rev-vdW-DF2 run on alpha-SnSe finished: unit cell volume (8 atoms) = 219.0 Å³
r²SCAN run on tetragonal MgAs₂ (I4₁22) finished: unit cell volume (Z = 4) = 289.6 Å³
rigid-ion Morse (force field) run on trigonal Ba₂SrZr₂SnO₉ (P3m1) finished: unit cell volume = 215.6 Å³, number of formula units Z = 1
revPBE run on trigonal Rb₂ZrF₆ (P3̄m1) finished: unit cell volume = 185.0 Å³, number of formula units Z = 1
GGA-PBEsol run on GeAs2S2Te2 (I-4m2) finished: unit cell volume (Z = 2) = 334.0 Å³
PET-MAD-S 1.6 (machine-learned potential) run on triclinic RbCdYBrCl₅ (P1) finished: unit cell volume (9 atoms) = 303.7 Å³, volume per atom = 33.74 Å³
r²SCAN run on TlSe-type TlInS₂ finished: unit cell volume = 418.2 Å³, number of atoms in the cell = 16, volume per atom = 26.14 Å³
r²SCAN run on monoclinic Au₂ScRuO₆ (C2) finished: unit cell volume = 496.8 Å³, number of formula units Z = 4
AM05 run on rhombohedral CaCAs₂ (R3̄m) finished: unit cell volume (hexagonal axes) = 359.1 Å³, number of formula units Z = 3
r2SCAN+rVV10 run on monoclinic OsSbS (P2₁) finished: unit cell volume (Z = 4) = 222.4 Å³
HSE run on orthorhombic Mg₈SeTe₇ (Pmm2) finished: unit cell volume = 523.9 Å³, number of formula units Z = 1
HSE12 run on trigonal SrPbCu₂As₂ (P3̄m1) finished: unit cell volume (6 atoms) = 132.2 Å³
r²SCAN run on monoclinic InAl₄As₂Sb₃ (Cm) finished: unit cell volume = 551.8 Å³, number of formula units Z = 2
GGA-PBE run on LaYAl2O6 (P4/mmm) finished: unit cell volume (10 atoms) = 106.6 Å³
r²SCAN run on tetragonal SrPd₂Sb₂ (P4/nmm) finished: unit cell volume = 234.6 Å³, number of formula units Z = 2
r²SCAN run on tetragonal NaH₃ZnO₃ (P4₂bc) finished: unit cell volume = 606.9 Å³, number of atoms in the cell = 64, volume per atom = 9.483 Å³
optB88-vdW run on WMoS4 (Pmma) finished: unit cell volume = 221.9 Å³, number of atoms in the cell = 12, volume per atom = 18.49 Å³
r2SCAN+D4 run on CsCl-type TiFe finished: unit cell volume = 25.22 Å³, number of formula units Z = 1, volume per atom = 12.61 Å³
PBE0 run on rhombohedral Sc₃CrO₆ (R3̄) finished: unit cell volume (hexagonal axes, Z = 6) = 678.0 Å³
r²SCAN run on ZrPd4Zn2In (P4/mmm) finished: unit cell volume = 128.2 Å³, number of atoms in the cell = 8
r²SCAN run on trigonal BaOsGeO₆ (P312) finished: unit cell volume (9 atoms) = 130.4 Å³
r²SCAN run on cubic AgPd₃O₄ (Pm3̄n) finished: unit cell volume = 189.1 Å³, number of formula units Z = 2
r2SCAN+rVV10 run on monoclinic CoMn₅Se₁₂ (C2/m) finished: unit cell volume (36 atoms) = 742.0 Å³
MACE-MPA-0 (machine-learned potential) run on tetragonal HfMoN₂ (P4/mmm) finished: unit cell volume = 44.42 Å³, number of formula units Z = 1
MACE-MPA-0 (machine-learned potential) run on trigonal Mg₆Ni₂Ag (P3̄m1) finished: unit cell volume = 158.9 Å³, number of atoms in the cell = 9
B3PW91 run on triclinic CaMg₂Al₂Se₆ (P1) finished: unit cell volume (11 atoms) = 312.5 Å³
MS0 run on BaPbW2O6 (Fm-3m) finished: unit cell volume = 522.8 Å³, number of formula units Z = 4
GGA-PBE run on tetragonal ZrGeO₄ (P4̄m2) finished: unit cell volume = 66.01 Å³, number of formula units Z = 1
PET-OMat-S (machine-learned potential) run on tetragonal BeCl₂ (I4̄2d) finished: unit cell volume (Z = 4) = 265.8 Å³
MACE-MPA-0+D3(BJ) (machine-learned potential) run on monoclinic BiSbSeTe₂ (P2₁/m) finished: unit cell volume (10 atoms) = 311.1 Å³
SevenNet-l3i5 (machine-learned potential) run on AlAs finished: unit cell volume = 188.6 Å³, number of atoms in the cell = 8, volume per atom = 23.58 Å³
r²SCAN run on parawollastonite (CaSiO3) (P21/c) finished: unit cell volume = 795.0 Å³, number of formula units Z = 12